Calculations on ZrAu$_{2}$PtO$_{5}$ [Pmn2$_{1}$] with r²SCAN yield a net magnetic moment of 0.11 μB/formula unit.

With r²SCAN, we obtain for TiRhLaBaO$_{6}$ [P2$_{1}$/m] a magnetic moment per formula unit of 0.00 μB.